Calculated properties

Q: What does DFT (PBEsol) give for monoclinic BiSnCsI₅Br (space group Cc)?
A: The average bond length from Br to its 2 closest atoms is 2.914 angstrom and the average bond length from I to its 2 closest atoms is 3.147 angstrom.